Calculated properties

Compound & Symmetry & Theory & Result \\
\hline
Na$_{2}$FeReO$_{6}$ & R$\bar{3}$, no. 148 & HSE06 & computed lowest direct bandgap 2.68 eV; computed band-gap energy (incl. SOC) 2.58 eV \\
SrCaZn$_{2}$F$_{8}$ & I$\bar{4}$, no. 82 & r²SCAN & Sr c-axis RMS displacement at 298 K 0.089 Å; root-mean-square displacement of strontium perpendicular to the c axis at 298 K 0.100 Å; Ca c-axis RMS displacement at 298 K 0.093 Å; root-mean-square displacement of calcium perpendicular to the c axis at 298 K 0.104 Å; Zn c-axis RMS displacement at 298 K 0.134 Å; root-mean-square displacement of zinc perpendicular to the c axis at 298 K 0.101 Å \\